Simulation summary

r2SCAN+rVV10 with HSE06 band edges gives Pnma ZrPtGe(100) on P-4m2 Ga2AsP(001) [zincblende (100)] (remark: this method failed a lab check: a barrier's change between two metals on one substrate) a φ_Bn of 0.90 eV and a φ_Bp of 0.86 eV.
r2SCAN+rVV10 predicts that amorphous 69.5Al2O3–30.5HfO2 (mol%) (remark: a learned potential made the glass) has an isochoric specific heat capacity from harmonic phonons at 100 K of 0.166 J g⁻¹ K⁻¹, an isochoric specific heat capacity from harmonic phonons at 150 K of 0.284 J g⁻¹ K⁻¹, an isochoric specific heat capacity from harmonic phonons at 200 K of 0.387 J g⁻¹ K⁻¹, an isochoric specific heat capacity from harmonic phonons at 250 K of 0.472 J g⁻¹ K⁻¹, an isochoric specific heat capacity from harmonic phonons at 300 K of 0.539 J g⁻¹ K⁻¹ and an isochoric specific heat capacity from harmonic phonons at 400 K of 0.629 J g⁻¹ K⁻¹.
r2SCAN's bands with HSE06's correction to the gap (with spin-orbit coupling) predicts that RaPo (Fm-3m, #225) (temperature: 600, carriers: electrons, doping: 19) has a theoretical E_g (with SOC) of 1.49 eV.
HSE06+D3 gives CaO4Br2 (Ccce, #68) a ρ of 3.813 g/cc, a mean nearest-neighbour distance of 1.824 Å, a length of lattice vector a of 5.880 Å, a lattice parameter b of 13.49 Å, a c of 5.797 Å and a mean distance d_avg of the 8 nearest atoms from the Ca site of 2.499 Å.
MACE-MPA-0 (machine-learned potential) gives WPdNi2Ge2 (P4mm, #99) (remark: without LO-TO splitting) a highest phonon wavenumber at q = 0 (without LO–TO splitting) of 271 cm^-1.
r²SCAN predicts that MgNi2Al3 (P4/mmm) has a ⟨q_Bader⟩(Mg) of 1.49 e, a ⟨q_Bader⟩(Ni) of -2.00 e and a ⟨q_Bader⟩(Al) of 0.84 e.
r²SCAN gives Co5SiB2 (I4/mcm, #140) a ratio of absorption cross-section to particle volume for a small sphere suspended in water at wavelengths of 400 to 700 nm of 16 μm²/μm³ and a ratio of absorption cross-section to particle volume for a small sphere suspended in water at wavelengths of 700 to 1350 nm of 5.2 μm²/μm³.
GGA-PBEsol gives cubic ScPb2TaO6 (Fm-3m, #225) (at 6 GPa) an orientationally averaged effective hole mass (harmonic average) of 0.433 m_0.
the Bethe-Salpeter equation for an X-ray absorption spectrum (on r2SCAN's bands) gives Cs2AgSbCl6 double perovskite (Fm-3m) a Cl K-edge XANES first-peak cross section (BSE) of 0.13 Mb.
rVV10 gives Na2MoBr6 (R-3, #148) (-3% uniaxial strain along [11-20]) a net magnetization of 0.22 Bohr magnetons per atom.
r2SCAN+rVV10 gives amorphous 37B2O3–46.6MgO–16.4SiO2 (mol%) (remark: a learned potential made the glass) a mass density of 2.400 g/cc, a modulus of elasticity of 69.815 GPa, a ⟨CN_cation⟩ of 3.839, an average bond length of 1.693 Å and an E_form of -2.733 eV per atom.
r2SCAN+rVV10 gives RbCdAuS2 (P2/c, #13) an n-type DOS effective mass of 0.65 m_0, a CB effective density of states at 300 K of 1.3e+19 per cm³, a gap to the next-higher conduction band of 0.13 eV, a hole eff. mass of 0.96 m_0, an effective hole mass for density of states calculations of 1.0 m_0 and an effective density of states in the valence band at 300 K of 2.6e+19 per cm³.